First-principles data

Calculations on Sc₆Si₂Te₃Se [C2, No. 5] with r²SCAN+SOC yield a density of states within about 0.4 eV of the Fermi level of 0.393 states/eV per atom and an energy of mixing from Sc3SiSe2 and Sc3SiTe2 in the Immm structure of 12.44 meV/atom.

With GGA-PBEsol, we obtain for a neutral In-on-Hf antisite in HfRu2In [P4/mmm] (32-atom cell) a density of states within about 0.4 eV of the Fermi level of 0.719 states/eV per atom.

Calculations on CoAl6Si2 [P31m] with r²SCAN yield a density of states within about 0.4 eV of the Fermi level of 0.239 states/eV per atom.

Calculations on Cd substituting for Ag in Sr2AgGa3Al4 [P-4m2] (1 in 4) with DFT-LDA yield a density of states within about 0.4 eV of the Fermi level of 0.269 states/eV per atom.